DFT results

## Rb2PaAt6 (Fm-3m)
r2SCAN+rVV10 results
average volume of rubidium atoms by Bader partitioning: 34.8 Å³
average volume of protactinium atoms by Bader partitioning: 23.1 Å³
average volume of astatine atoms by Bader partitioning: 58.0 Å³